DFT results

Formula; Space group; System; Theory; Result
ordered SrMg0.5Zn0.5; P4/mmm, tetragonal; -; DFT (r2SCAN); formation energy -0.11 eV/atom
β-molybdenum monoboride; Cmcm, orthorhombic; neutral B-site vacancy, B-rich; DFT (r2SCAN); "unrelaxed formation energy 1.19 eV; change of net moment 0.0 μB"
Zn2AuMg; P6_3mc, hexagonal; -; DFT (PBEsol); "shear modulus 41 GPa; Young's modulus 108 GPa"
Rb2LiCuCl6; Fm-3m; -; hybrid DFT (HSE06); "sizes of the largest moments within atomic spheres (Cu) 0.86 μB; sizes of the largest moments within atomic spheres (Cl) 0.14 μB"